First-principles data

r2SCAN predicts that CoFe2Ga4 in C2/m has a conventional cell volume (14 atoms) of 192.2 Å³.
PET-OMat-S (machine-learned potential) predicts that MnGa2 in P4/mmm has a conventional cell volume of 48.37 Å³, a number of formula units Z of 1 and a volume per atom of 16.12 Å³.
r2SCAN gives KO6Ti3 in P2_1/m a conventional cell volume of 240.4 Å³ and a number of formula units Z of 2.
r2SCAN+rVV10 gives C6H5AgN2S in P212121 a conventional cell volume of 732.6 Å³, a number of atoms in the cell of 60 and a volume per atom of 12.21 Å³.
PBE gives delafossite AgCoO2 in R-3m a conventional cell volume (hexagonal axes) of 131.5 Å³ and a number of atoms in the cell of 12.
CHGNet 0.3.0 (machine-learned potential) predicts that anticotunnite GeMg2 has a conventional cell volume (Z = 4) of 246.9 Å³ and a volume per atom of 20.58 Å³.
r2SCAN gives Sc4SiS2 in R-3m a conventional cell volume (hexagonal axes) of 419.2 Å³ and a number of atoms in the cell of 21.
SOGGA gives C3NTi6 in C2 a conventional cell volume (Z = 2) of 232.2 Å³.
MS-PBEl predicts that Pb4SSe3 in R-3m has a conventional cell volume (hexagonal axes) of 693.2 Å³ and a number of formula units Z of 3.
SevenNet-l3i5 (machine-learned potential) predicts that Be2F6Zn in C222 has a conventional cell volume of 277.4 Å³, a number of atoms in the cell of 18 and a volume per atom of 15.41 Å³.
r2SCAN gives Ag7Au3In2 in Cmmm a conventional cell volume of 472.8 Å³ and a number of atoms in the cell of 24.
EAM (force field) gives Co4Cu2Ni5Pt in I4/mmm a conventional cell volume (Z = 2) of 272.3 Å³.
rev-vdW-DF2 gives CuAl2-type NiTa2 a conventional cell volume of 185.5 Å³ and a number of atoms in the cell of 12.
r2SCAN predicts that Al2InO6Sc in R3 has a conventional cell volume (hexagonal axes, Z = 3) of 299.1 Å³ and a volume per atom of 9.970 Å³.
HSE06 gives In2Na2S6Si in Cc a conventional cell volume of 1126 Å³, a number of formula units Z of 4 and a volume per atom of 25.59 Å³.
r2SCAN+rVV10 predicts that CoTe5Zn3 in Pmn2_1 has a conventional cell volume (Z = 8) of 1869 Å³ and a volume per atom of 25.96 Å³.
r2SCAN+rVV10 predicts that C9Si in Pnnm has a conventional cell volume (Z = 4) of 352.0 Å³.
PET-OMat-S (machine-learned potential) predicts that FeMo2Ta3 in P4/mmm has a conventional cell volume (Z = 1) of 96.49 Å³.
r2SCAN gives B2Pd13 in P-1 a conventional cell volume of 211.8 Å³, a number of atoms in the cell of 15 and a volume per atom of 14.12 Å³.
OFR2 predicts that Cu2PtTi in P4/mmm has a conventional cell volume of 53.96 Å³ and a number of formula units Z of 1.
r2SCAN predicts that In6PSb2As3 in C2 has a conventional cell volume of 722.4 Å³ and a number of atoms in the cell of 24.
PET-MAD (a learned potential that was trained on r2SCAN), at its own relaxed structure and not DFT's gives C14 Al2Hf in P6_3/mmc a conventional cell volume of 203.5 Å³ and a number of atoms in the cell of 12.
PET-MAD-S 1.6 (machine-learned potential) predicts that Mg8Te7O in P3m1 has a conventional cell volume of 475.7 Å³ and a number of formula units Z of 1.
PBEsol predicts that N2VZr2 in C2/m has a conventional cell volume of 253.1 Å³ and a number of formula units Z of 4.